Computed values

monoclinic ZrO2 (P21/c, #14), complex of a substitutional Y impurity at the Zr site and a H interstitial (Y_Zr–H_i) by HSE06 (remark: shallow levels aren't counted) => highest charge state in which the defect is stable 1 e, lowest stable net charge -2 e
Ge, complex of substitutional C and a H interstitial (C_Ge–H_i) by HSE06 (remark: shallow levels aren't counted) => highest charge state in which the defect is stable 0 e, lowest stable net charge -1 e
monoclinic HfO2 (P21/c), C on O's site next to N on O's site by HSE06 (remark: C_O–N_O(+7) may not be converged; a level of C_O–N_O may be missing; shallow levels aren't counted) => highest charge state in which the defect is stable 7 e
ZnTe (F-43m), vacancy of Zn next to a vacancy of Zn by HSE06 (remark: the host may rearrange around v_Zn–v_Zn(0); v_Zn–v_Zn can rearrange into a lower defect; shallow levels aren't counted) => highest charge state in which the defect is stable 0 e
4H-SiC, complex of a substitutional Ga impurity at the Si site and a substitutional Mg impurity at the Si site (Ga_Si–Mg_Si) by HSE06 (remark: shallow levels aren't counted) => highest charge state in which the defect is stable 0 e, lowest stable net charge -3 e
zinc blende ZnS (F-43m, #216), complex of a S-site vacancy and a S-site vacancy (V_S–V_S) by HSE06 (remark: shallow levels aren't counted) => highest charge state in which the defect is stable 4 e, lowest stable net charge -2 e
GaN (gallium nitride), complex of a substitutional Sn impurity at the Ga site and a Ga-site vacancy (Sn_Ga–V_Ga) by HSE06 (remark: shallow levels aren't counted) => highest charge state in which the defect is stable 1 e, lowest stable net charge -2 e
tetragonal SrTiO3 (I4/mcm, #140), Sr-site vacancy (V_Sr) by HSE06 (remark: sensitive to the host's soft mode; the perfect host can distort, which the reference lacks; the host may rearrange around v_Sr(0); shallow levels aren't counted) => highest charge state in which the defect is stable 0 e
InGaZnO4 (indium gallium zinc oxide) (P2/m, #10), complex of a substitutional Li impurity at the Zn site and a F interstitial (Li_Zn–F_i), ordered alloy by HSE06 (remark: Li_Zn–F_i(+2) can rearrange into a lower defect; Li_Zn–F_i can rearrange into a lower defect; shallow levels aren't counted) => highest charge state in which the defect is stable 2 e
cubic Y2O3 (Ia-3, #206), complex of a substitutional Si impurity at the Y site and a substitutional Si impurity at the Y site (Si_Y–Si_Y) by HSE06 (remark: the host may rearrange around Si_Y–Si_Y(+4); shallow levels aren't counted) => highest charge state in which the defect is stable 4 e
α-SnO (P4/nmm, #129), complex of an O-site vacancy and an O-site vacancy (V_O–V_O) by HSE06 (remark: shallow levels aren't counted) => highest charge state in which the defect is stable 2 e, lowest stable net charge 0 e